Computed values

DFT-PBEsol gives Al₃CuPt₄ (Fmmm, #69) (remark: doubtful: it relaxed to a cell whose proportions differ from the given one's by over 8%) an energy of formation of -0.9 eV per atom.
DFT-r2SCAN gives HfMo₄Zr (F-43m, #216) a permittivity at 633 nm (ε1) of 1.8 and a permittivity at 633 nm (ε2) of 41.